BEEF-vdW, on RPBE's structures gives the (0001) surface of MgTi2B6 [P6/mmm] an adsorption energy ΔE$_{ads}$ of OH calculated with the BEEF-vdW functional of -2.41 eV, a BEEF-vdW chlorine adsorption energy E$_{ads}$ of -2.97 eV and a BEEF-vdW adsorption energy difference E$_{ads}$(Cl) − E$_{ads}$(OH) of -0.56 eV.